Calculated properties

Task: estimate the DFT (PBEsol) result for trigonal LiBiSb₂ (P3̄m1).
Answer: total spin moment per formula unit 0.00 μB

Task: estimate the r2SCAN meta-GGA result for tetragonal Ti₃Pd₂Pt (P4/mmm).
Answer: net moment per formula unit 0.00 μB

Q: What does r2SCAN+U give for tetragonal BaMnSbF (P4/nmm)?
A: The net moment per formula unit is 0.00 μB.

Q: What does HSE06 hybrid DFT give for triclinic MnBiAsO₅ (P1̄)?
A: The total spin moment is 0.00 μB/formula unit.